Calculations on monoclinic SrY₂F₈ (C2/m, #12) (-1.5% uniaxial strain along [001]) with HSE06+BSE yield an E_B of the lowest-lying direct exciton of 1.694 eV, a spectral position of the lowest-energy bright exciton of 7.798 eV and a 589 nm refractive index with excitonic contributions included of 1.636.